crystal  space group  theory  result
rhombohedral Bi4TeSe3  R-3m, No. 166  GFN1-xTB (tight binding)  unit cell volume (hexagonal axes) 621.1 Å³; number of formula units Z 3
hexagonal K3Co2F9  P6_3/mmc, No. 194  PBE+U  unit cell volume 430.6 Å³; number of atoms in the cell 28
rhombohedral Al3InO6  R3, No. 146  MACE-MPA-0 (machine-learned potential)  unit cell volume (hexagonal axes) 291.0 Å³; number of atoms in the cell 30
SrAg2SiS4  I222  DFT (r2SCAN)  unit cell volume (Z = 2) 352.0 Å³
Ta4NbGa3  I4/mmm  MACE-MPA-0 (machine-learned potential)  unit cell volume (16 atoms) 271.0 Å³
hexagonal boron arsenide  P6_3/mmc, No. 194  rev-vdW-DF2  unit cell volume 73.70 Å³; number of formula units Z 2
2H-silicon carbide  -  vdW-DF2  unit cell volume 44.67 Å³; number of formula units Z 2; volume per atom 11.17 Å³
triclinic In3Ga3P2Sb3As  P1, No. 1  MACE-MPA-0 (machine-learned potential)  unit cell volume 342.5 Å³; number of formula units Z 1; volume per atom 28.54 Å³
tetragonal BaSr2Zn3  P4/mmm, No. 123  DFT (r2SCAN)  unit cell volume 184.6 Å³; number of atoms in the cell 6
tetragonal IrNi4Zn5  P4/mmm, No. 123  DFT-PBEsol  unit cell volume 119.1 Å³; number of atoms in the cell 10; volume per atom 11.91 Å³
tetragonal Sb4BNAs4  I-4, No. 82  AM05  unit cell volume 434.0 Å³; number of formula units Z 2
Sm2MgGe2  P4/mbm  DFT (r2SCAN)  unit cell volume 235.9 Å³; number of formula units Z 2